DFT results

PET-OMat-S (machine-learned potential) predicts that In2AlGaB2As6 (space group P1) has a cell volume of 259.7 Å³ and a number of formula units Z of 1. SevenNet-l3i5 (machine-learned potential) gives vacancy-ordered double perovskite Cs2TeI6 a cell volume of 1775 Å³ and a number of formula units Z of 4. r2SCAN+rVV10 predicts that ZnIn2GeAs4 (space group I-42m) has a cell volume of 402.1 Å³ and a number of atoms in the cell of 16. r2SCAN predicts that epsilon-Bi2O3 has a cell volume (20 atoms) of 363.8 Å³. EAM (force field) predicts that hcp Al (space group P63/mmc) has a cell volume of 33.53 Å³ and a number of atoms in the cell of 2. r2SCAN predicts that CuAu-ordered Ga2PAs has a cell volume of 86.75 Å³ and a number of atoms in the cell of 4. HISS gives Ga8N5P3 (space group P3m1) a cell volume of 225.5 Å³ and a number of formula units Z of 1. sX-LDA predicts that IrGe2 (space group Fm-3m) has a cell volume of 200.3 Å³ and a number of atoms in the cell of 12.